Computed values

formula, space group, case, method, remark, total (electronic + ionic) dielectric constant, measured
Na3TeF, P63/mmc, -, r2SCAN meta-GGA, -, 10, -
magnesium dithiocyanate (Mg(SCN)2), P21/c, -, r2SCAN meta-GGA, -, 6, -
ordered Mg0.5Zn0.5Br2, P2/m, with the lattice vectors of MgZnCl4, PBE+D3(BJ), -, 8, -
MoSI, F-43m, -, r2SCAN meta-GGA, -, 9, -
15R-carborundum, -, under biaxial strain of +1.2% in the (0001) plane, DFT (PBEsol), -, 11, "unstrained SiC (15R, R3m): static permittivity 9.7 (in the basal plane)"
SrS7O22, P1, -, r²SCAN+rVV10, -, 5, -
indium monochloride (InCl), Cmcm, under uniaxial strain of +2.4% in the [010] direction, DFT (PBEsol), doubtful, 47, -
SbBr2F, Cm, -, r²SCAN+rVV10, -, 9, -
ZrO(C4O4), P1, -, r²SCAN+rVV10, -, 20, -
CdBiO2Cl, P21/m, -, r2SCAN meta-GGA, -, 16, -
cubic barium zirconium oxide, -, under biaxial strain of -2% in the (111) plane, DFT (PBE), -, 65, "unstrained BaZrO3 (Pm-3m): static permittivity 43 (ceramic, at 1 MHz)"
RuYLiH6, F-43m, -, r2SCAN meta-GGA, -, 14, -
ordered Mg0.5Zn0.5O, P4/mmm, under biaxial strain of +0.75% in the (001) plane, DFT (PBEsol), -, 17, -
Al3AsO6, P-3, -, r²SCAN+D4, -, 8, -
(C4H5O2N3)(NH3), P1, -, HSE06+D3, -, 4, -
orthorhombic lanthanum scandium oxide, Pnma, -, r2SCAN meta-GGA, -, 30, static permittivity 30 (298 K)